Simulation summary

IrPdGe in P-62m
functional: r2SCAN+SOC
conventional cell volume: 135.6 Å³
number of formula units Z: 3
volume per atom: 15.07 Å³

LaCoIn5 in P4/mmm
functional: r²SCAN
conventional cell volume (7 atoms): 164.9 Å³
volume per atom: 23.56 Å³

Hg3ZnSe2Te2 in Pm
functional: GGA-PBEsol
conventional cell volume: 240.3 Å³
number of formula units Z: 1

InGa3PAs3 in P1
functional: PET-OMat-S (machine-learned potential)
conventional cell volume: 195.8 Å³
number of formula units Z: 1
volume per atom: 24.47 Å³

CsCu4S3 in P4/mmm
functional: GGA-PBE
conventional cell volume: 153.4 Å³
number of formula units Z: 1
volume per atom: 19.18 Å³

NaSb in Fd-3m
functional: PET-OMat-S (machine-learned potential)
conventional cell volume (Z = 8): 451.7 Å³
volume per atom: 28.23 Å³

Ba2ScTaO6 in P4/mmm
functional: r²SCAN
conventional cell volume (Z = 1): 140.8 Å³

NiVO4 in C2/m
functional: r2SCAN+U
conventional cell volume: 266.6 Å³
number of atoms in the cell: 24

Sc4As3Te in Cmmm
functional: GGA-PBEsol
conventional cell volume: 334.2 Å³
number of atoms in the cell: 16

LaRhGe in I4_1md
functional: r²SCAN
conventional cell volume: 271.6 Å³
number of atoms in the cell: 12
volume per atom: 22.64 Å³

Ti4Pd20AgAu11In4 in P2
functional: r²SCAN
conventional cell volume: 1283 Å³
number of formula units Z: 2

Ir2NiCu2Al5 in Cm
functional: PET-OMAD-S (machine-learned potential)
conventional cell volume (Z = 2): 282.6 Å³

BaAg2SiTeS3 in P1
functional: r2SCAN+rVV10
conventional cell volume: 198.2 Å³
number of formula units Z: 1

Cs2CoO3 in Cm
functional: r2SCAN+U
conventional cell volume (Z = 4): 547.0 Å³
volume per atom: 22.79 Å³

ClF in P21/c
functional: LDA
conventional cell volume: 128.0 Å³
number of atoms in the cell: 8

V2Pd in P4/nmm
functional: r2SCAN-L
conventional cell volume: 84.00 Å³
number of atoms in the cell: 6